Calculated properties

With r2SCAN shifted to the HSE06 gap+SOC, we obtain for beta-CdUO4 a refractive index extrapolated to infinite wavelength of 2.10, an electronic contribution to the dielectric constant of 4.42, an index of refraction at 589 nm of 2.17, a birefringence Δn at long wavelengths of 0.262, an optical birefringence at 589 nm of 0.298 and an Abbe number (νd) of 23. With r2SCAN+rVV10 shifted to the HSE06 gap, we obtain for NaCa2SbBr8 [P2/m] a refractive index extrapolated to infinite wavelength of 2.01, an electronic contribution to the dielectric constant of 4.06, an index of refraction at 589 nm of 2.12, a birefringence Δn at long wavelengths of 0.020, an optical birefringence at 589 nm of 0.022 and an Abbe number (νd) of 12. Calculations on C4H2KN5O6 [P2_1/c] with r2SCAN+rVV10 shifted to the HSE06 gap yield a refractive index extrapolated to infinite wavelength of 1.89, an electronic contribution to the dielectric constant of 3.59, an index of refraction at 589 nm of 2.03, a birefringence Δn at long wavelengths of 0.308, an optical birefringence at 589 nm of 0.365 and an Abbe number (νd) of 5.9. Calculations on C14H12ClNO2S [P-1] with r2SCAN+rVV10 shifted to the HSE06 gap yield a refractive index extrapolated to infinite wavelength of 1.82, an electronic contribution to the dielectric constant of 3.32, an index of refraction at 589 nm of 1.88, a birefringence Δn at long wavelengths of 0.187, an optical birefringence at 589 nm of 0.200 and an Abbe number (νd) of 19.